Computed values

Crystal; Symmetry; Case; Theory; Result
MoAuZn; P4mm; -; PET-OMAD-S (machine-learned potential); lowest zone-center optical phonon frequency (negative if imaginary) 59.72 cm⁻¹
tetragonal dilithium oxide; P4_2/mnm; -1.5% uniaxial strain along [100]; DFT (PBEsol); "lowest zone-center optical phonon frequency (negative if imaginary) 149.2 cm⁻¹; average lattice thermal conductivity at 300 K 18.28 W m⁻¹ K⁻¹; lattice contribution to the thermal conductivity normal to the c axis at 300 K 14.75 W m⁻¹ K⁻¹; κL along the c axis at 300 K 25.32 W m⁻¹ K⁻¹; isotropic average of the lattice thermal conductivity tensor at 300 K in the absence of isotopic disorder 18.83 W m⁻¹ K⁻¹"
hexagonal ZrNi3Si2; P6/mmm; -; PET-OMat-S (machine-learned potential); lowest zone-center optical phonon frequency (negative if imaginary) 68.64 cm⁻¹
triclinic Sc4La3BiO12; P1; -2% biaxial strain in the (001) plane; DFT (PBEsol); "lowest zone-center optical phonon frequency (negative if imaginary) 33.80 cm⁻¹; mean clamped-ion dielectric constant 5.436; long-wavelength index of refraction (isotropic average) 2.332"
tetragonal W2TiB2; P4/mbm; -; SevenNet-0 (machine-learned potential); lowest zone-center optical phonon frequency (negative if imaginary) 100.3 cm⁻¹
orthorhombic K3AlP2; Ibam; +1.6% biaxial strain in the (001) plane; r2SCAN meta-GGA; lowest zone-center optical phonon frequency (negative if imaginary) 63.54 cm⁻¹
rhombohedral PtN2O2; R-3m; -; r²SCAN+D3(BJ); lowest zone-center optical phonon frequency (negative if imaginary) 60.25 cm⁻¹
tetragonal lithium aluminum iodide; I-4; -0.5% biaxial strain in the (100) plane; HSE06 hybrid DFT; lowest zone-center optical phonon frequency (negative if imaginary) 25.28 cm⁻¹
tetragonal TaVSn2; I4mm; -; HISS; lowest zone-center optical phonon frequency (negative if imaginary) 36.69 cm⁻¹
tetragonal Ga4BAs5; I-4m2; -; GFN1-xTB (tight binding); lowest zone-center optical phonon frequency (negative if imaginary) 43.54 cm⁻¹
yttrium hypocarbide electride; -; +0.8% biaxial strain in the (0001) plane; DFT (PBEsol); lowest zone-center optical phonon frequency (negative if imaginary) 132.9 cm⁻¹
Sc5Ag4Al; P4/mmm; -; DFT (PBEsol); lowest zone-center optical phonon frequency (negative if imaginary) 55.49 cm⁻¹